First-principles data

In2PSb (P-4m2)
functional: r²SCAN
cell volume V: 121.0 Å³
number of formula units Z: 1

tetragonal CsLiTa₂O₆ (P4/mmm, no. 123)
functional: r²SCAN
cell volume V: 130.6 Å³
number of atoms in the cell: 10

PuAm4O10 (I4/mmm)
functional: r²SCAN
cell volume V (Z = 2): 390.0 Å³

tetragonal LaY₄ (I4/m, no. 87)
functional: r²SCAN
cell volume V: 341.2 Å³
number of formula units Z: 2
volume per atom: 34.12 Å³

Ga4As3P (P-43m)
functional: GGA-PBEsol
cell volume V: 179.1 Å³
number of formula units Z: 1

tetragonal Ta₂ReAu₃ (P4/nmm, no. 129)
functional: r²SCAN
cell volume V: 202.8 Å³
number of formula units Z: 2

CaMgO2 (Pmmn)
functional: PET-MAD-S 1.6 (machine-learned potential)
cell volume V: 92.47 Å³
number of atoms in the cell: 8
volume per atom: 11.56 Å³

trigonal Ta₁₂HgGa₃SnC₈ (P3m1, no. 156)
functional: r²SCAN
cell volume V (Z = 1): 344.5 Å³

orthorhombic K₂PtTe₂ (Immm, no. 71)
functional: HSE06+D3
cell volume V (Z = 2): 299.5 Å³
volume per atom: 29.95 Å³

Li2TaNbO6 (R3)
functional: GGA-PBEsol
cell volume V (hexagonal axes): 315.2 Å³
number of atoms in the cell: 30

cubic TiFeNi₆ (Fm-3m, no. 225)
functional: r²SCAN
cell volume V: 357.1 Å³
number of formula units Z: 4

GaNi2Al (Fm-3m)
functional: r²SCAN
cell volume V (16 atoms): 188.9 Å³

tetragonal MgHg₂ZnTe₄ (I-4, no. 82)
functional: HSE
cell volume V: 531.6 Å³
number of formula units Z: 2
volume per atom: 33.22 Å³

monoclinic K₃Ca₂NpO₆ (C2/m, no. 12)
functional: r²SCAN
cell volume V: 384.7 Å³
number of atoms in the cell: 24

hexagonal HfTiSi (P-62m, no. 189)
functional: r²SCAN
cell volume V: 154.0 Å³
number of atoms in the cell: 9

hexagonal Mg₂Ni₃In (P6₃/mmc, no. 194)
functional: GGA-PBEsol
cell volume V: 177.2 Å³
number of formula units Z: 2

CuSn (Pnma)
functional: r²SCAN
cell volume V: 149.0 Å³
number of atoms in the cell: 8

tetragonal RhCuAl₂ (P4/mmm, no. 123)
functional: GGA-PBEsol
cell volume V: 52.19 Å³
number of formula units Z: 1

Zn2H4C(CO3)2 (Cm)
functional: GGA-PBEsol
cell volume V (Z = 2): 295.2 Å³

cubic InB₃P₄ (P-43m, no. 215)
functional: GGA-PBE
cell volume V: 119.9 Å³
number of atoms in the cell: 8

orthorhombic Na₂SiSe₃ (Cmc2₁, no. 36)
functional: SCAN
remark: doubtful: the cell isn't fully relaxed
cell volume V: 658.8 Å³
number of atoms in the cell: 24

KLiCdTe2 (I-4m2)
functional: r²SCAN+rVV10
cell volume V: 306.3 Å³
number of formula units Z: 2

monoclinic Ge₂BiSbSe₅ (Cm, no. 8)
functional: GGA-PBEsol
cell volume V (Z = 2): 471.1 Å³

rhombohedral RbTlSe (R3m, no. 160)
functional: HSE12s+SOC
cell volume V (hexagonal axes, 9 atoms): 339.4 Å³
volume per atom: 37.71 Å³

cubic ordered Hg₀.₂₅Zn₀.₇₅Se (P-43m, no. 215)
functional: optB86b-vdW
cell volume V (8 atoms): 197.2 Å³

hexagonal Ru₆PdP₄ (P-6m2, no. 187)
functional: r²SCAN
cell volume V: 147.8 Å³
number of atoms in the cell: 11
volume per atom: 13.44 Å³

monoclinic WZrTe₄ (P2₁/m, no. 11)
functional: optB88-vdW
cell volume V (Z = 2): 357.2 Å³
volume per atom: 29.77 Å³

trigonal AuAlS₂ (P-3m1, no. 164)
functional: LDA
cell volume V: 66.75 Å³
number of formula units Z: 1
volume per atom: 16.69 Å³

orthorhombic Na₄Cr₄PAs₃ (Pmm2, no. 25)
functional: GGA-PBEsol
cell volume V: 221.1 Å³
number of formula units Z: 1

tetragonal Sr₂NbSnO₆ (P4/mmm, no. 123)
functional: MACE-MPA-0 (machine-learned potential)
cell volume V (Z = 1): 138.5 Å³

monoclinic La₃Pt₂Si₄ (C2/m, no. 12)
functional: PET-OMat-S (machine-learned potential)
cell volume V (18 atoms): 400.4 Å³

Cr4AuGeC2 (P-6m2)
functional: LDA
cell volume V: 87.23 Å³
number of formula units Z: 1